r²SCAN gives AuMg4Ba2Ge3 [P-4m2] a germanium 4p occupation number per atom of 4.3 and a germanium 4p band centre (filled states only, Fermi level at zero) of -1.73 eV. r²SCAN gives Sn2AgCa [Cmcm] an unscreened Drude plasma frequency ħω_p of 4.83 eV, a minimum unscreened plasma energy over polarizations of 2.38 eV, an energy of the lowest plasmon mode of 11.91 eV, a solar absorptance of an opaque sample of 42 %, a daylight transmittance of a 10 nm film of 27 % and a spectral width of the indefinite-permittivity range of 0.14 eV. HSE06 predicts that NiLa2TlO6 [P21/c] has a computed smallest direct gap of 2.03 eV and a computed Eg^SOC of 1.53 eV. r²SCAN predicts that ZrFe2B2 [I4/mmm] has a Zr 4d projected DOS at the Fermi level (states/eV per Zr atom) of 0.34, a Fe 3d projected DOS at the Fermi level (states/eV per Fe atom) of 0.38 and a B 2p projected DOS at the Fermi level (states/eV per B atom) of 0.13. r²SCAN predicts that Hf_Pd in PdSe2 (palladium diselenide) [Pa-3] (1 out of 8) has a ΔE_sub of -1.70 eV. r²SCAN predicts that the (111) surface of Sr6In2N [Fm-3m] (ending in Sr3In over N) has a work function of 3.11 eV. r2SCAN+SOC predicts that CuPtBa2 [R3m] (-2.25% biaxial strain parallel to (0001), zero out-of-plane strain) has a D(E) averaged from about 0.2 eV below to about 0.2 eV above EF of 0.911 states/eV per atom, an average band velocity magnitude at EF of 2.969 10⁵ m/s, a total energy per atom referenced to zero strain of 9.760 meV atom⁻¹ and an average in-plane stress (σxx + σyy)/2 (tensile > 0) of -1.888 GPa. r²SCAN predicts that Pr6N3S4Br [Pnma] has an electron effective mass along the a axis of 1.4 m₀, a b-axis electron effective mass of 1.5 m₀ and an effective mass of electrons along the crystallographic c axis of 11 m₀. r²SCAN gives AlPtO2 [P63/mmc] a modulus of the oxygen nuclear quadrupole coupling e²Qq/h of 4.26 MHz and a highest ν_NQR(O) of 1.28 MHz. r2SCAN+rVV10 predicts that InRbSb [C2/m] has a conduction-band effective mass of 0.16 m₀. r2SCAN+DMFT on the frontier bands at 600 K, paramagnetic gives Ge2Mo2O7 [C2/m] a persistent on-site moment m_loc with the frontier bands treated in DMFT of 3 Bohr magnetons. SevenNet-0 (machine-learned potential) predicts that Be4HgSe2Te3 [R3m] has a lowest ω_opt(Γ) (< 0 if imaginary) of 16.57 cm-1. HISS+SOC gives Zn2Cd4Se5Te [P3m1] (at 1.5 GPa) an average volume per atom of 26.8 Å3/atom. HSE06 + SOC gives holes in LiBiPd2O4 [P4/nmm] a maximum PF/τ at 300 K of 4.0 ×10¹⁰ W/(m K² s), a maximum PF/τ at 600 K of 11 ×10¹⁰ W/(m K² s) and a maximum PF/τ at 900 K of 19 ×10¹⁰ W/(m K² s). r²SCAN gives PuBiSrO6 [P-31c] an effective hole mass parallel to the ab plane of 3.8 m₀ and a c-axis hole mass mh,c of 10 m₀. r2SCAN+U+rVV10 gives TiTlK2Br6 [P-1] an effective density of states in the valence band at 300 K of 1.3e+20 cm⁻³, a valence-band separation Ev1 − Ev2 within the VBM spin channel of 0.57 eV and an energy offset to the valence-band maximum of the other spin channel of 0.68 eV.